Task: estimate the HSE06+D3 result for Hg4CdO5 (space group C2, monoclinic).
Answer: cell volume V (20 atoms) 314.6 Å³

Task: estimate the HSEsol result for K2SiP2 (space group Ibam, orthorhombic).
Answer: cell volume V 529.6 Å³ and number of atoms in the cell 20

Task: estimate the r²SCAN+rVV10 result for ScHf2Ge4VSe12 (space group C2, monoclinic).
Answer: cell volume V (40 atoms) 983.6 Å³

Q: What does PET-OMat-S (machine-learned potential) give for HfCoNiSi2 (space group I-4m2, tetragonal)?
A: The cell volume V is 134.4 Å³ and the number of formula units Z is 2.

Q: What does PBEsol give for monoclinic WO3 (space group P2_1/c, monoclinic)?
A: The cell volume V (32 atoms) is 439.6 Å³.

Q: What does PBEsol give for ScPdIn2 (space group Cmcm, orthorhombic)?
A: The cell volume V is 321.2 Å³ and the number of atoms in the cell is 16.

Task: estimate the LDA result for Si5C3Ge2 (space group Cm).
Answer: cell volume V 267.5 Å³, number of formula units Z 2 and volume per atom 13.37 Å³

Task: estimate the PBEsol result for In2PSb (space group P4/mmm, tetragonal).
Answer: cell volume V 96.64 Å³ and number of atoms in the cell 4

Task: estimate the PBEsol result for Cd3Mg3S5Te (space group P3m1).
Answer: cell volume V (Z = 1) 300.5 Å³ and volume per atom 25.04 Å³

Task: estimate the HISS result for CaGaBSnO6 (space group R3).
Answer: cell volume V (hexagonal axes, 30 atoms) 356.1 Å³

Task: estimate the r²SCAN result for AgCuF4 (space group P-1, triclinic).
Answer: cell volume V 79.86 Å³ and number of formula units Z 1

Q: What does r²SCAN give for AgWO4 (space group P2/c, monoclinic)?
A: The cell volume V is 151.1 Å³ and the number of atoms in the cell is 12.

Q: What does r²SCAN give for Fe2Co2B (space group Pm)?
A: The cell volume V (80 atoms) is 801.6 Å³ and the volume per atom is 10.02 Å³.

Q: What does LDA give for Pb2Sn2S3Te (space group Amm2, orthorhombic)?
A: The cell volume V is 403.1 Å³ and the number of formula units Z is 2.

Task: estimate the r²SCAN result for RbBiF4 (space group R-3m).
Answer: cell volume V (hexagonal axes) 329.2 Å³ and number of atoms in the cell 18

Q: What does r²SCAN, at 300 K with vibrations give for InVO4 (space group Cmcm, orthorhombic)?
A: The cell volume V is 328.1 Å³ and the number of atoms in the cell is 24.